Simulation summary

crystal & case & method & remark & highest stable charge state q$_{max}$ [e] & lowest stable charge state [e] \\
\hline
wurtzite gallium(III) nitride & vacancy on the nitrogen sublattice next to a boron atom occupying a gallium lattice site & HSE & shallow levels aren't counted & 3 & 1 \\